{"compound": "FeCoZn intermetallic", "space_group": "I4mm", "method": "r2SCAN", "local magnetic moment on Fe [μ_B]": 2.99, "local magnetic moment on Co [μ_B]": 1.84, "local magnetic moment on Zn [μ_B]": -0.05}
{"compound": "Cd5S2Se2Te", "space_group": "R3m", "method": "PET-OMat-S+D3(BJ) (machine-learned potential)", "lowest zone-centre optic mode frequency (negative when imaginary) [1/cm]": 18.28, "lattice thermal conductivity (κxx + κyy + κzz)/3 at 300 K [W m⁻¹ K⁻¹]": 2.047, "lattice thermal conductivity perpendicular to the c axis at 300 K [W m⁻¹ K⁻¹]": 2.317, "c-axis component of the lattice thermal conductivity tensor at 300 K [W m⁻¹ K⁻¹]": 1.507, "orientation-averaged phonon thermal conductivity at 300 K for isotopically pure material [W m⁻¹ K⁻¹]": 2.074}
{"compound": "Mo2Ni9Zn intermetallic", "space_group": "P4/mmm", "method": "r2SCAN", "local magnetic moment on Mo [μ_B]": 0.42}
{"compound": "Ag4 S6 Si1 Sn1", "space_group": "Cm", "method": "HISS", "average volume per atom [Å^3/atom]": 22.8}
{"compound": "At2 Br1 Gd1", "space_group": "C2/m", "method": "r2SCAN+rVV10", "energy above the ground-state hull [meV atom⁻¹]": 24, "calculated density [g/cm3]": 6.27, "ΔHf (incl. SOC) [eV atom⁻¹]": -1.460}
{"compound": "BaMgGa3 intermetallic", "space_group": "I-4m2", "method": "PBEsol", "average volume per atom [Å^3/atom]": 23.0}
{"compound": "Ir5CuZn6 intermetallic", "space_group": "Cmmm", "method": "r2SCAN", "reflectivity (450 nm) [%]": 52, "reflectivity (550 nm) [%]": 52, "reflectivity (633 nm) [%]": 56, "reflectivity (650 nm) [%]": 57}
{"compound": "amorphous Si76H24 at 2.240 g/cm³", "method": "r2SCAN+rVV10", "remark": "a learned potential made the glass", "elastic modulus [GPa]": 90.478, "average CN": 4.011, "average bond length d_avg [angstrom]": 2.328, "energy of formation from the elements [eV atom⁻¹]": 0.237, "pressure [GPa]": 4.268}
{"compound": "Pd2Pt3Cu4 intermetallic", "space_group": "C2/m", "method": "r2SCAN", "occupation n_4d per Pd atom": 9.4, "DOS-weighted average of E − EF over occupied Pd 4d states [eV]": -2.77, "occupation n_5d per Pt atom": 9.1, "DOS-weighted average of E − EF over occupied Pt 5d states [eV]": -3.04, "occupation n_3d per Cu atom": 9.7, "DOS-weighted average of E − EF over occupied Cu 3d states [eV]": -2.26}
{"compound": "VPt2Zn intermetallic", "space_group": "P4/mmm", "method": "r2SCAN", "mean Bader charge on vanadium atoms [e]": 1.23, "mean Bader charge on platinum atoms [e]": -0.90, "mean Bader charge on zinc atoms [e]": 0.57}
{"compound": "CuAu-ordered Ga0.5Al0.5As", "space_group": "P-4m2", "method": "HSE06 with spin–orbit coupling", "intrinsic carrier conc. (T = 900 K) [cm⁻³]": 8.5e+14}
{"compound": "HgCdTeSe", "space_group": "P4/mmm", "method": "HSE06", "remark": "doubtful: it includes the strain energy of another functional's geometry", "formation energy [eV atom⁻¹]": -0.27}
{"compound": "Li2AgSn intermetallic", "space_group": "Fm-3m", "method": "PET-MAD-S 1.6 (machine-learned potential)", "formation energy [eV atom⁻¹]": -0.30}
{"compound": "Fe7SnN2 (iron tin nitride)", "space_group": "P4/mmm", "system": "(001) surface plane, terminated by N over 2 Fe", "method": "r2SCAN", "WF [eV]": 4.29}
{"compound": "B6 Ca1 O18 Sr6 Zr1", "space_group": "R-3", "method": "r2SCAN", "energy above the ground-state hull [meV atom⁻¹]": 0.0, "cohesive energy [eV atom⁻¹]": 6.47, "calculated density [g/cm3]": 4.11}
{"compound": "D022 HfGa3", "space_group": "I4/mmm", "method": "r2SCAN", "ε1 at 633 nm": 19, "imaginary dielectric function ε2(633 nm)": 24}
{"compound": "Fe7Co", "space_group": "R-3m", "method": "PBEsol", "remark": "without LO-TO splitting", "highest phonon wavenumber at q = 0 (without LO–TO splitting) [1/cm]": 303}
{"compound": "RbK2NpS4", "space_group": "P2/m", "method": "r2SCAN+rVV10", "formation energy [eV atom⁻¹]": -1.51}
{"compound": "Mn4OF8", "space_group": "Cc", "method": "r2SCAN+U", "energy above the ground-state hull [meV atom⁻¹]": 82, "calculated density [g/cm3]": 3.62}
{"compound": "Ga2 Mg1 Se2 Te2", "space_group": "C2", "method": "r2SCAN and r2SCAN+rVV10", "ε∞": 6.87, "lattice contribution to the static dielectric constant": 2.78, "RI": 2.62, "optical anisotropy Δn": 0.057, "reflectivity below the band gap": 0.200, "electronic polarizability αe [Å³ per formula unit]": 31.5}
{"compound": "γ-zinc chloride", "method": "r2SCAN+rVV10", "high-frequency edge of the phonon DOS [1/cm]": 322, "highest LO phonon frequency at Γ [1/cm]": 319, "first moment of the normalized phonon density of states [1/cm]": 174, "Debye temperature ΘD based on the mean phonon frequency ⟨ω⟩ [K]": 334, "largest phonon band gap [1/cm]": 88, "zero-point energy correction [meV atom⁻¹]": 32.4}
{"compound": "Sr2NbN3", "space_group": "C2/c", "system": "Li on Sr's site, site 8f at 0.24 0.2 0.86, in the growth that favours it most", "method": "r2SCAN with HSE06 band edges", "defect formation energy at the valence band maximum (q = +2) [eV]": 1.30, "defect formation energy at the valence band maximum (q = 0) [eV]": 2.37, "defect formation energy at the valence band maximum (q = -1) [eV]": 2.92}
{"compound": "amorphous 51Nb2O5-49Ta2O5 (mol%)", "method": "r2SCAN+rVV10", "remark": "a learned potential made the glass", "electronic dielectric constant": 4.35, "static dielectric constant ε0": 22.9}
{"compound": "tritin octafluoride (Sn3F8)", "space_group": "P21/c", "system": "chlorine substitutional on fluorine (ClF), 4e site (0.31, 0.04, 0.14)", "method": "r2SCAN+rVV10 with HSE06 band edges", "remark": "further charges may be stable", "(+1/0) CTL above the VBM [eV]": 1.29, "donor ionization energy (+1/0) [eV]": 3.21}